Computed values

Task: estimate the r²SCAN+U result for trigonal Tl3CaNi2F9 in P-3m1, #164.
Answer: Néel transition temperature 35 K, magnetic transition temperature from mean-field theory (MFT) 100 K, Curie–Weiss temperature -104 K, magnon bandwidth W 26 meV and maximum magnon velocity v_max 9.4 km/s